- RhIn$_{3}$ [P4$_{2}$/mnm]: r2SCAN meta-GGA thermal expansion at 300 K (a) 10.5 ppm/K, thermal expansion at 300 K (b) 10.5 ppm/K, thermal expansion at 300 K (c) 8.0 ppm/K
- rhombohedral Al$_{4}$C$_{3}$: r2SCAN meta-GGA thermal expansion at 300 K (a) 5.3 ppm/K, thermal expansion at 300 K (b) 5.3 ppm/K, thermal expansion at 300 K (c) 6.7 ppm/K
- Al5C3N [P63/mmc]: r2SCAN meta-GGA thermal expansion at 300 K (a) 2.7 ppm/K, thermal expansion at 300 K (b) 2.7 ppm/K, thermal expansion at 300 K (c) 14.0 ppm/K
- mackinawite (FeS): r²SCAN+rVV10 thermal expansion at 300 K (a) 10.6 ppm/K, thermal expansion at 300 K (b) 10.6 ppm/K, thermal expansion at 300 K (c) 17.6 ppm/K [experiment: FeS (pyrrhotite): linear thermal expansion coefficient = 31.5 10⁻⁶/K (in the basal plane, 298 K), linear thermal expansion coefficient = 0.63 10⁻⁶/K (along c)]
- hexagonal WC: r2SCAN meta-GGA thermal expansion at 300 K (a) 3.7 ppm/K, thermal expansion at 300 K (b) 3.7 ppm/K, thermal expansion at 300 K (c) 3.4 ppm/K [experiment: linear thermal expansion coefficient = 5.2 10⁻⁶/K (hexagonal, in the basal plane, 273 to 2673 K), linear thermal expansion coefficient = 4.9 10⁻⁶/K (along c)]
- PbSnTe2 [R3m]: r²SCAN+rVV10 thermal expansion at 300 K (a) 16.7 ppm/K, thermal expansion at 300 K (b) 16.7 ppm/K, thermal expansion at 300 K (c) 1.6 ppm/K
- SrNi$_{2}$P$_{2}$ [I4/mmm]: r2SCAN meta-GGA thermal expansion at 300 K (a) 19.2 ppm/K, thermal expansion at 300 K (b) 19.2 ppm/K, thermal expansion at 300 K (c) 1.2 ppm/K
- MnRhAs [P$\bar{6}$2m]: r2SCAN meta-GGA thermal expansion at 300 K (a) 11.9 ppm/K, thermal expansion at 300 K (b) 11.9 ppm/K, thermal expansion at 300 K (c) 17.1 ppm/K